Calculations on carbon dioxide (P6222, no. 180) with G0W0+BSE yield a ground-state direct-exciton binding energy of 1.157 eV, a spectral position of the lowest-energy bright exciton of 9.206 eV and an index of refraction at 589 nm (excitons included) of 1.749. Experiment gives CO2 (cubic) a refractive index of 1.4 (at 589 nm, solid CO2).
Calculations on C4H5N3O2 (P1) with HSE06+BSE yield a ground-state direct-exciton binding energy of 2.698 eV and a spectral position of the lowest-energy bright exciton of 2.271 eV.
Calculations on TiGeO4 (P2/c, no. 13) (at the lattice parameters of SnGeO4) with HSE06+BSE yield a ground-state direct-exciton binding energy of 0.490 eV and an index of refraction at 589 nm (excitons included) of 2.448.
Calculations on BSeCl (Amm2, no. 38) (uniaxially strained by +1% along [010]) with HSE06+BSE yield a ground-state direct-exciton binding energy of 1.031 eV and a spectral position of the lowest-energy bright exciton of 1.911 eV.
With G0W0+BSE, we obtain for tetrafluoroethylene (P21/c, no. 14) a ground-state direct-exciton binding energy of 4.013 eV, a spectral position of the lowest-energy bright exciton of 6.540 eV and an index of refraction at 589 nm (excitons included) of 1.429.
With HSE06+BSE, we obtain for Ca3Ga3Si2SbO14 (P321, no. 150) a ground-state direct-exciton binding energy of 0.756 eV, a spectral position of the lowest-energy bright exciton of 4.835 eV and an index of refraction at 589 nm (excitons included) of 1.848.
Calculations on BaTiNb2O8 (P-3m1, no. 164) with HSE06+BSE yield a ground-state direct-exciton binding energy of 0.939 eV and an index of refraction at 589 nm (excitons included) of 2.091.
With HSE06+BSE, we obtain for 2H delafossite silver aluminate (biaxial ε∥ = -1.2%, (11-20) plane) a ground-state direct-exciton binding energy of 0.376 eV, a spectral position of the lowest-energy bright exciton of 3.882 eV, an E_onset (α = 10 μm⁻¹) of 3.672 eV, a reflectance at 589 nm of 17.64 % and a real refractive index (589 nm) of 2.448.
With G0W0+BSE, we obtain for GeI3 (R-3) a ground-state direct-exciton binding energy of 1.126 eV, a spectral position of the lowest-energy bright exciton of 3.015 eV and an index of refraction at 589 nm (excitons included) of 2.099.
Calculations on C2H5PO2 (P1, no. 1) (under an applied pressure of 4 GPa) with HSE06+BSE yield a ground-state direct-exciton binding energy of 2.375 eV and an index of refraction at 589 nm (excitons included) of 1.947.